With PBEsol, we obtain for ScTi₃ [Cmcm, #63] a cell volume of 289.5 Å³, a number of formula units Z of 4 and a volume per atom of 18.09 Å³.

Calculations on Li₂WO₄ [R3̄, #148] with PBE yield a cell volume (hexagonal axes) of 1779 Å³ and a number of formula units Z of 18.

With r2SCAN, we obtain for CuAgIn2Se2Te2 [P1] a cell volume (8 atoms) of 232.6 Å³ and a volume per atom of 29.07 Å³.

Calculations on RuNi₃GeSi₃ [Pm, #6] with PBEsol yield a cell volume of 100.3 Å³ and a number of atoms in the cell of 8.